DFT results

Co3 Ni1 Ru4 [Im-3m] by HSEsol (remark: another spin order may be lower) → net moment 15.77 μB per formula unit
Al1 Ni3 O6 [P-3m1] by DFT-r2SCAN (remark: the magnetic order is undecided) → net moment 3.0 μB per formula unit
La3ScTi5Ga6 [F222] by DFT-PBEsol (remark: another spin order may be lower) → magnetic moment per formula unit 4.61 μB
inverse Heusler Fe₂CoGa by DFT (LDA) → magnetic moment 5.24 μB per formula unit
Ga3 Nb12 Ni1 [Pmmm] by DFT-r2SCAN → net moment 0.00 μB/formula unit
Co1 Rh1 [R-3m] by DFT-r2SCAN (remark: another spin order may be lower) → total magnetic moment 2.83 μB/formula unit
Ga1 Gd1 In6 Se20 [P1] by r2SCAN+rVV10 (remark: the magnetic order is undecided) → magnetic moment 7.0 μB per formula unit
F6 Sr1 Zn2 [P-31m] by DFT-r2SCAN → net magnetic moment 0.00 μB per formula unit